Calculated properties

CsSrN3Cl2 in Pm, #6 / a learned potential, which relaxed it where DFT didn't / relaxed volume (MLIP only) 28.26 A^3/atom / formation energy after relaxation with a machine-learned potential only -1.245 eV per atom / energy relative to competing phases after MLIP-only relaxation 146 meV atom⁻¹
NiTlBi intermetallic in I4/mmm, #139 / the learned potential PET-OMATPES, at its own relaxed structure and not DFT's / relaxed volume (MLIP only) 24.52 A^3/atom / formation energy after relaxation with a machine-learned potential only 0.121 eV per atom / energy relative to competing phases after MLIP-only relaxation 142 meV atom⁻¹
cesium ruthenium niobium telluride CsRuNb2Te6 in P-31m, #162 / the learned potential PET-MAD, at its own relaxed structure and not DFT's / relaxed volume (MLIP only) 36.01 A^3/atom / formation energy after relaxation with a machine-learned potential only -0.531 eV per atom / energy relative to competing phases after MLIP-only relaxation 135 meV atom⁻¹
LiMo3C2O2 in P63/mmc / the learned potential PET-MAD, at its own relaxed structure and not DFT's / relaxed volume (MLIP only) 9.79 A^3/atom / formation energy after relaxation with a machine-learned potential only -1.132 eV per atom / energy relative to competing phases after MLIP-only relaxation -16 meV atom⁻¹
BaPdTl intermetallic in P213, #198 / a learned potential, which relaxed it where DFT didn't / relaxed volume (MLIP only) 30.83 A^3/atom / formation energy after relaxation with a machine-learned potential only -0.514 eV per atom / energy relative to competing phases after MLIP-only relaxation 77 meV atom⁻¹
CsAgThSeCl4 in Ima2, #46 / the learned potential PET-MAD, at its own relaxed structure and not DFT's / relaxed volume (MLIP only) 29.71 A^3/atom / formation energy after relaxation with a machine-learned potential only -1.954 eV per atom / energy relative to competing phases after MLIP-only relaxation 79 meV atom⁻¹
LiH3CO4 in P1, #1 / a learned potential, which relaxed it where DFT didn't / relaxed volume (MLIP only) 8.32 A^3/atom / formation energy after relaxation with a machine-learned potential only -1.504 eV per atom / energy relative to competing phases after MLIP-only relaxation 13 meV atom⁻¹
lanthanum iridium phosphide La7Ir2P6 in P-3m1, #164 / the learned potential PET-MAD, at its own relaxed structure and not DFT's / relaxed volume (MLIP only) 26.33 A^3/atom / formation energy after relaxation with a machine-learned potential only -1.569 eV per atom / energy relative to competing phases after MLIP-only relaxation 27 meV atom⁻¹
CsTi2Sb2 in I4/mmm / the learned potential PET-MAD, at its own relaxed structure and not DFT's / relaxed volume (MLIP only) 31.50 A^3/atom / formation energy after relaxation with a machine-learned potential only -0.535 eV per atom / energy relative to competing phases after MLIP-only relaxation 54 meV atom⁻¹